Computed values

NdSb(100)/InGaO₃(101̄2) was studied in r²SCAN+rVV10, where its minimum atom–atom distance between film and substrate equals 2.22 Å and its interface dipole potential step ΔV equals -1.55 eV.

Within r²SCAN+rVV10, LaSn₃(110)/ZrS₂(0001) is found to have a minimum atom–atom distance between film and substrate of 2.80 Å and an interface dipole potential step ΔV of -2.03 eV.

rock-salt NbN(100)/CaS(100) was studied in r²SCAN+rVV10, where its minimum atom–atom distance between film and substrate equals 2.50 Å and its interface dipole potential step ΔV equals 0.526 eV.

Within r²SCAN+rVV10, Ti₅Te₄(100)/AlInN₂(010) [wurtzite (10-10)] is found to have a minimum atom–atom distance between film and substrate of 1.92 Å and an interface dipole potential step ΔV of -0.32 eV.